Computed values

amorphous Fe57B20Hf13Co10 was studied in DFT (r2SCAN) (remark: a learned potential made the glass; this method failed its lab check), where its lattice component of the thermal conductivity at room temperature equals 0.62 W m-1 K-1.

Fe66B26Ga8 metallic glass was studied in DFT (r2SCAN) (remark: a learned potential made the glass; this method failed its lab check), where its lattice component of the thermal conductivity at room temperature equals 0.87 W m-1 K-1.